Crystal, Symmetry, Case, Method, Isomer shift (IS) at the Ru site relative to Ru metal [mm/s], Ru Mössbauer quadrupole coupling constant e²qQ [mm/s], EFG tensor eigenvalue V_zz for Ru [×10²¹ V/m²], EFG asymmetry (Ru)
UPuRuPd, F-43m, 99Ru Mössbauer spectrum, r2SCAN meta-GGA, -0.12, 0.01, 0.143, 0.00
monoclinic La8RuAu2, C2/m, 99Ru Mössbauer spectroscopy, r2SCAN meta-GGA, 0.24, 0.99, 12.8, 0.78
monoclinic BiRuTe, P21/c, 99Ru Mössbauer spectroscopy, r2SCAN meta-GGA, -0.60, -0.41, -5.30, 0.23
monoclinic SrLaCuRuO6, Pc, 99Ru Mössbauer spectroscopy, r2SCAN meta-GGA, 0.02, 0.33, 4.30, 0.15
hexagonal HfRuGe, P-62m, 99Ru Mössbauer spectroscopy, r2SCAN meta-GGA, -0.36, 0.18, 2.28, 0.18
tetragonal RuPd2In3, P4/mmm, 99Ru Mössbauer spectroscopy, r2SCAN meta-GGA, -0.79, 0.21, 2.73, 0.00
cubic ScZrCoRu, F-43m, 99Ru Mössbauer spectroscopy, r2SCAN meta-GGA, 0.14, -0.10, -1.24, 0.00